| Compound | Symmetry | Functional | Result |
|---|---|---|---|
| MoTiC2 | R-3m, no. 166 | r²SCAN | elastic constant (C11) 600 GPa; elastic constant (C12) 156 GPa; elastic constant (C13) 175 GPa; elastic constant (C33) 577 GPa; elastic constant (C44) 230 GPa; elastic constant (C14) 35.9 GPa |
| Mn2Co2NiPtGa2 | P-4m2 | r²SCAN | elastic constant (C11) 319 GPa; elastic constant (C12) 66.2 GPa; elastic constant (C13) 149 GPa; elastic constant (C33) 241 GPa; elastic constant (C44) 128 GPa; elastic constant (C66) 45.8 GPa |
| Ba3AsP | P21/c, no. 14 | r2SCAN+rVV10 | elastic constant (C46) 1.9 GPa |
| Ag2Mo2O5(SeO3)2 | C2/c | r²SCAN | elastic constant (C11) 92.4 GPa; elastic constant (C12) 36.3 GPa; elastic constant (C13) 50.3 GPa; elastic constant (C22) 63.0 GPa; elastic constant (C23) 41.5 GPa; elastic constant (C33) 109 GPa |
| LiO8 | R-3m, no. 166 | r²SCAN | elastic constant (C11) 31.7 GPa; elastic constant (C12) 11.8 GPa; elastic constant (C13) 9.6 GPa; elastic constant (C33) 52.5 GPa; elastic constant (C44) 9.8 GPa; elastic constant (C14) -0.2 GPa |
| ZnPd4MgSc2 | R-3m, no. 166 | r²SCAN | elastic constant (C11) 174 GPa; elastic constant (C12) 102 GPa; elastic constant (C13) 89.6 GPa; elastic constant (C33) 186 GPa; elastic constant (C44) 21.6 GPa; elastic constant (C14) -16.1 GPa |
| BiAg | P21/m, no. 11 | r2SCAN+rVV10 | elastic constant (C11) 83.7 GPa; elastic constant (C12) 66.8 GPa; elastic constant (C13) 62.3 GPa; elastic constant (C22) 90.2 GPa; elastic constant (C23) 66.0 GPa; elastic constant (C33) 114 GPa |
| FeMg7Si4O16 | P-1, no. 2 | r2SCAN+U | elastic constant (C11) 326 GPa; elastic constant (C12) 74.6 GPa; elastic constant (C13) 73.2 GPa; elastic constant (C22) 236 GPa; elastic constant (C23) 76.2 GPa; elastic constant (C33) 203 GPa |
| Sn2PdSr | Cmcm, no. 63 | r²SCAN | elastic constant (C44) 13.7 GPa; elastic constant (C55) 48.2 GPa; elastic constant (C66) 14.9 GPa |
| NbTe3 | Cmcm, no. 63 | r2SCAN+rVV10 | elastic constant (C44) 9.7 GPa; elastic constant (C55) 40.9 GPa; elastic constant (C66) 19.5 GPa |
| Ba7Ta3O15 | P1 | r²SCAN | elastic constant (C11) 142 GPa; elastic constant (C12) 50.8 GPa; elastic constant (C13) 57.1 GPa; elastic constant (C22) 134 GPa; elastic constant (C23) 51.7 GPa; elastic constant (C33) 144 GPa |
| HfTa3Mo4 | P4/mmm | r²SCAN | elastic constant (C11) 291 GPa; elastic constant (C12) 207 GPa; elastic constant (C13) 159 GPa; elastic constant (C33) 330 GPa; elastic constant (C44) 42.3 GPa; elastic constant (C66) 79.4 GPa |
| WScSr2O6 | R-3, no. 148 | r2SCAN+U | elastic constant (C15) -6.7 GPa |
| MoMnPt6 | P4/mmm | r²SCAN | elastic constant (C11) 355 GPa; elastic constant (C12) 200 GPa; elastic constant (C13) 201 GPa; elastic constant (C33) 342 GPa; elastic constant (C44) 129 GPa; elastic constant (C66) 129 GPa |
| RuMoB | Pnma, no. 62 | r²SCAN | elastic constant (C44) 190 GPa; elastic constant (C55) 105 GPa; elastic constant (C66) 211 GPa |
| KOH·4H2O | P21/c, no. 14 | r2SCAN+rVV10 | elastic constant (C11) 24.2 GPa; elastic constant (C12) 15.1 GPa; elastic constant (C13) 18.3 GPa; elastic constant (C22) 27.3 GPa; elastic constant (C23) 20.2 GPa; elastic constant (C33) 42.4 GPa |